DFT results

Q: What does r²SCAN+rVV10 give for PdK2Br2Cl2 [Pmm2]?
A: The heat of formation is -1.49 eV/atom.

Task: estimate the r²SCAN+rVV10 result for NiPo2 [P-3m1].
Answer: N(EF) 0.56 per eV per atom

Q: What does r²SCAN+U shifted to the HSE06 gap give for V2MnTl3F9 [P-3m1]?
A: The static index of refraction (electronic only) is 1.80, the electronic part of the relative permittivity (εel) is 3.26, the index of refraction n for 589 nm light is 1.84, the birefringence Δn at long wavelengths is 0.001, the Δn at 589 nm is 0.001 and the direct absorption onset at α = 1 μm⁻¹ is 3.46 eV.

Q: What does r2SCAN give for NiYB4 [Cmmm]?
A: The volume-normalised absorption cross-section of a small spherical particle in water over 400–700 nm is 14 μm²/μm³ and the volume-normalised absorption cross-section of a small spherical particle in water over 700–1350 nm is 9.0 μm²/μm³.

Task: estimate the r²SCAN+rVV10 result for SnAl4Se7 [Pc].
Answer: effective mass mn* for electrons 4° away from the a axis 0.30 m0, b-axis electron effective mass 1.3 m0 and electron effective mass at 4° from the normal to the ab plane 1.4 m0

Q: What does r2SCAN give for Sn4CoGd2 [Amm2]?
A: The mean Bader basin volume V_Bader of Gd is 19.7 Å³, the mean Bader basin volume V_Bader of Co is 16.1 Å³ and the mean Bader basin volume V_Bader of Sn is 28.4 Å³.

Q: What does r2SCAN give for Ba4SbI2Cl3 [Cm]?
A: The conduction-band effective mass is 0.51 m0.

Task: estimate the r2SCAN result for SnNi14Ti [P4/mmm].
Answer: heat of formation -0.10 eV/atom

Q: What does r2SCAN give for Zr3HfN4 [P3m1]?
A: The volume per atom is 12.2 Å^3/atom.

Q: What does r2SCAN give for ZnHfMg14 [P-6m2]?
A: The imaginary part of the interband dielectric function at 3 eV is 7.2 and the imaginary part of the interband dielectric function at 5 eV is 1.3.

Q: What does r²SCAN+rVV10 give for SrSe2 [C2/c]?
A: The single-crystal elastic constant C44 is 28.0 GPa, the single-crystal elastic constant C55 is 11.7 GPa, the single-crystal elastic constant C66 is 20.8 GPa, the single-crystal elastic constant C15 is 1.1 GPa, the single-crystal elastic constant C25 is 4.9 GPa and the single-crystal elastic constant C35 is 1.4 GPa.

Task: estimate the PBEsol result for Zn4AuHf [P6/mmm].
Answer: lowest optical phonon frequency at Γ (imaginary shown as negative) 67.98 cm⁻¹

Task: estimate the r2SCAN result for BeZnS2 [I-42d].
Answer: one-dimensional r.m.s. amplitude of vibration of zinc atoms at 298 K 0.093 Å, one-dimensional r.m.s. amplitude of vibration of beryllium atoms at 298 K 0.091 Å and one-dimensional r.m.s. amplitude of vibration of sulfur atoms at 298 K 0.079 Å

Task: estimate the HSE06 result for a v_{Sn} center in SnZnAsP [I212121] (remark: further charges may be stable).
Answer: (+2/0) charge transition level above the VBM 0.05 eV and (+2/0) charge transition level below the CBM 1.08 eV

Q: What does r²SCAN+U give for LaMoO4 [Cmcm]?
A: The E_above_hull is 54 meV per atom and the ρ_calc is 5.42 g/cc.

Task: estimate the r²SCAN+rVV10 shifted to the HSE06 gap result for C6H6BBrO2 [P-1].
Answer: direct absorption onset at α = 1 μm⁻¹ 4.70 eV, theoretical optical absorption onset relative to Eg 0.16 eV, direct absorption onset at α = 10 μm⁻¹ 4.77 eV, direct absorption coefficient at 589 nm 0.00 per μm and ideal solar cell efficiency for a 0.5 μm thick absorber with direct absorption only 0.0 %